Compound, Space group, Functional, Result
CoB, "Pnma, orthorhombic", MACE-MPA-0 (machine-learned potential), unit-cell volume (Z = 4) 62.07 Å³
Cr3Ir, "Pm-3n, cubic", PET-MAD-S 1.6 (machine-learned potential), unit-cell volume 98.41 Å³; number of formula units Z 2